Computed values

## KNaPdH4 (I-4m2)
DFT-r2SCAN results
ΔE_hull: 29 meV/atom
crystal binding energy relative to isolated atoms: 2.50 eV atom⁻¹
mass density: 2.55 g/cm3

## Li4RhZrO6 (C2)
DFT-r2SCAN results
ΔE_hull: 29 meV/atom
crystal binding energy relative to isolated atoms: 5.12 eV atom⁻¹
mass density: 4.63 g/cm3

## Cr(SH)S (Pnma)
DFT-r2SCAN results
ΔE_hull: 0.0 meV/atom
crystal binding energy relative to isolated atoms: 3.66 eV atom⁻¹
mass density: 3.21 g/cm3

## Sb4O5Br2 (P21/c)
r2SCAN+rVV10 results
ΔE_hull: 0.0 meV/atom
crystal binding energy relative to isolated atoms: 3.88 eV atom⁻¹
mass density: 5.34 g/cm3
ΔE_f with SOC: -1.285 eV atom⁻¹